Task: estimate the r2SCAN+rVV10 result for C<sub>16</sub>H<sub>20</sub>Co<sub>3</sub>N<sub>14</sub>O<sub>12</sub> [P-1].
Answer: bulk over shear modulus 2.03, longitudinal sound speed 4.38 km/s, transverse sound speed 2.39 km/s, mean sound speed 2.66 km/s, Debye temperature 372 K and minimum lattice thermal conductivity 1.1 W/(m K)

Task: estimate the r2SCAN+rVV10 result for Pt<sub>3</sub>Ba<sub>8</sub>P [R-3m] (remark: metallic, and in good metals electrons carry most of the heat).
Answer: bulk over shear modulus 2.64, longitudinal sound speed 2.14 km/s, transverse sound speed 1.07 km/s, mean sound speed 1.20 km/s, Debye temperature 100 K and minimum lattice thermal conductivity 0.19 W/(m K)

Q: What does r²SCAN give for Ca2Rh3Bi [R-3m] (remark: metallic, and in good metals electrons carry most of the heat)?
A: The bulk over shear modulus is 2.52, the longitudinal sound speed is 4.49 km/s, the transverse sound speed is 2.29 km/s, the mean sound speed is 2.56 km/s, the Debye temperature is 282 K and the minimum lattice thermal conductivity is 0.69 W/(m K).

Task: estimate the r2SCAN+U result for CrAlNiO<sub>4</sub> [P4<sub>1</sub>22].
Answer: bulk over shear modulus 2.14, longitudinal sound speed 8.55 km/s, transverse sound speed 4.58 km/s, mean sound speed 5.12 km/s, Debye temperature 714 K and minimum lattice thermal conductivity 2.2 W/(m K)

Q: What does r²SCAN give for YMnAl11 [C2/m] (remark: metallic, and in good metals electrons carry most of the heat)?
A: The bulk over shear modulus is 1.86, the longitudinal sound speed is 6.63 km/s, the transverse sound speed is 3.71 km/s, the mean sound speed is 4.13 km/s, the Debye temperature is 481 K and the minimum lattice thermal conductivity is 1.2 W/(m K).

Q: What does r²SCAN give for samarium oxide fluoride [Pnma]?
A: The bulk over shear modulus is 2.74, the longitudinal sound speed is 5.12 km/s, the transverse sound speed is 2.54 km/s, the mean sound speed is 2.85 km/s, the Debye temperature is 359 K and the minimum lattice thermal conductivity is 1.0 W/(m K).

Task: estimate the r²SCAN result for Zn<sub>2</sub>MgSrF<sub>8</sub> [Cmmm].
Answer: bulk over shear modulus 2.85, longitudinal sound speed 5.62 km/s, transverse sound speed 2.75 km/s, mean sound speed 3.09 km/s, Debye temperature 391 K and minimum lattice thermal conductivity 1.1 W/(m K)

Task: estimate the r²SCAN result for InPd<sub>6</sub>V [P4/mmm] (remark: metallic, and in good metals electrons carry most of the heat).
Answer: bulk over shear modulus 2.78, longitudinal sound speed 4.80 km/s, transverse sound speed 2.37 km/s, mean sound speed 2.66 km/s, Debye temperature 319 K and minimum lattice thermal conductivity 0.86 W/(m K)